Computed values

Ni$_2$MnTaO$_6$ [R3] by AM05 (remark: another spin order may be lower) -> total magnetic moment 4.0 μB per formula unit
Li2SrGeO4 [Ama2] by HSE06 -> total magnetic moment per formula unit 0.00 μB
HfMo$_2$O$_8$ (hafnium molybdate) [P-3m1] by optB86b-vdW -> total magnetic moment 0.00 μB per formula unit
Zr$_2$Ni$_2$InSb [P-4m2] by r2SCAN+rVV10 -> total magnetic moment 0.00 μB per formula unit
Ca$_3$Ni$_8$Ag [R-3m] by r2SCAN (remark: the magnetic order is undecided) -> total spin moment per formula unit 2.97 μB
EuBr$_3$ (europium(III) bromide) [Cmcm] by TASK -> total spin moment 6.02 μB/formula unit
FrLiAmO$_3$ [Cmcm] by r2SCAN -> total magnetic moment per formula unit 5.00 μB
Nb$_2$CoIr$_3$ [C2/m] by HSE12s (remark: another spin order may be lower) -> total magnetic moment per formula unit 1.35 μB
Hg$_2$Cd$_3$Se$_5$ [P3m1] by r2SCAN+rVV10 -> net magnetic moment 0.00 μB/formula unit
ZnThSnBr$_8$ [I-4] by optB86b-vdW -> net magnetic moment 0.00 μB/formula unit
BiGaO3 [Cm] by r2SCAN -> magnetic moment per formula unit 0.00 μB
CrFe$_3$PtNi [Pm] by LAK (remark: doubtful; another spin order may be lower) -> magnetic moment 5.79 μB/formula unit
NaLi$_2$MoF$_6$ [R-3] by HSE06 (remark: another spin order may be lower) -> net moment 3.0 μB/formula unit
Ta$_3$Al$_3$Bi$_4$ [P4/mmm] by r2SCAN+rVV10 -> total magnetic moment 0.00 μB per formula unit
RhCo2Ni [P4mm] by HSE06 (remark: another spin order may be lower) -> magnetic moment 5.89 μB per formula unit
K$_2$NaMoO$_3$F$_3$ [P4$_2$nm] by r2SCAN -> net moment per formula unit 0.00 μB
Li$_2$EuO$_2$ [P-3m1] by PBE -> total spin moment per formula unit 7.0 μB
K$_2$NaAl$_3$Sn$_{15}$ [P1] by r2SCAN+rVV10 -> total spin moment per formula unit 0.00 μB
NaMnO$_2$ (sodium manganese dioxide) [I4$_1$/amd] by HSE06 -> magnetic moment 0.00 μB/formula unit
PbLaO$_2$Cl [Cmcm] by r2SCAN+rVV10 -> total spin moment 0.00 μB/formula unit
La$_3$BiThO$_4$Te [Pm] by HSE06 -> total spin moment 0.00 μB per formula unit
MgZn$_3$Sb$_8$O$_{16}$ [C222] by r2SCAN+rVV10 -> magnetic moment per formula unit 0.00 μB
KAu3Sn3 [Pmmn] by r2SCAN -> total spin moment 0.00 μB/formula unit
Zr3PoCl7 [P1] by r2SCAN+rVV10 -> total spin moment per formula unit 0.00 μB
Er$_3$Th [Pm-3m] by r2SCAN (remark: 4f moments left out; the magnetic order is undecided) -> total magnetic moment 0.57 μB per formula unit
Ni$_4$SiB [P2$_1$/m] by r2SCAN -> total magnetic moment 0.00 μB per formula unit
TlCu$_2$PdO$_4$ [I4/mmm] by HSE06+D3 -> net moment 0.00 μB/formula unit
ZnRh$_2$Se$_4$ [Fd-3m] by r2SCAN -> magnetic moment 0.00 μB/formula unit
MnS$_2$ (manganese disulfide) [Fmm2] by LDA (VWN) (remark: another spin order may be lower) -> net moment per formula unit 1.25 μB
Nb$_5$Ga$_3$ [I4/mcm] by r2SCAN -> total spin moment 0.00 μB per formula unit
Fe2Ga2Ge [C2/m] by optB86b-vdW (remark: not the ground state) -> total magnetic moment per formula unit 3.16 μB
RbKP$_2$O$_6$ [C2] by r2SCAN -> magnetic moment 0.00 μB/formula unit